Compound & Space group & System & Theory & Computed band gap Eg [eV] \\
\hline
K3OBr & P4/mbm & (100) surface, 10.9 Å film & HSE06 hybrid DFT & 1.55 \\
MoFeAs & Pnma & - & r2SCAN meta-GGA & 0.00 \\